Calculated properties

Compound, Symmetry, Case, Functional, Remark, Minimum stable charge [e]
HfZrO4, Pc, "Hf vacancy, an ordered alloy", DFT-HSE06, v_Hf can rearrange into a lower defect; shallow levels aren't counted, -4
w-aluminium nitride, -, C at the N position next to C at the N position, DFT-HSE06, shallow levels aren't counted, -2
θ-Al2O3, C2/m, vacancy of Al next to interstitial H, DFT-HSE06, v_Al–H_i(-4) may not be converged; shallow levels aren't counted, -4
hexagonal gallium mononitride, -, Ca at the Ga position next to Ca at the Ga position, DFT-HSE06, shallow levels aren't counted, -2
bixbyite diindium trioxide, -, C at the O position next to F at the O position, DFT-HSE06, shallow levels aren't counted, -1
monoclinic gallium sesquioxide, -, Li at the Ga position next to S at the O position, DFT-HSE06, shallow levels aren't counted, -2
bromellite (beryllium monoxide), -, F at the O position next to F at the O position, DFT-HSE06, F_O–F_O(-4) may not be converged; the host may rearrange around F_O–F_O(-4); shallow levels aren't counted, -4